Ag2MgGeS4 (I-4) by r2SCAN => unit cell volume 357.9 Å³, number of formula units Z 2